First-principles data

With MACE-MPA-0 (machine-learned potential), we obtain for cubic perovskite strontium tin oxide a unit cell volume (5 atoms) of 69.38 Å³.
With r²SCAN+D3(BJ), we obtain for SnHf2SSe5 in Cm a unit cell volume of 454.9 Å³ and a number of atoms in the cell of 18.
Calculations on BaHfSnTe5 in P2_1/m with r²SCAN yield a unit cell volume of 600.3 Å³, a number of formula units Z of 2 and a volume per atom of 37.52 Å³.
With rSCAN, we obtain for silicon(IV) oxide in Ima2 a unit cell volume (Z = 8) of 430.4 Å³.
Calculations on YHf2NbO8 in P1 with r²SCAN yield a unit cell volume (Z = 1) of 141.7 Å³.
With LDA, we obtain for Sr3PtO4 in I4/mmm a unit cell volume of 237.2 Å³ and a number of atoms in the cell of 16.
With GGA-PBEsol, we obtain for GaAlO3 in R3c a unit cell volume (hexagonal axes) of 273.4 Å³ and a number of atoms in the cell of 30.
With r²SCAN, we obtain for BaPd2Al2 in I4/mmm a unit cell volume of 226.7 Å³, a number of formula units Z of 2 and a volume per atom of 22.67 Å³.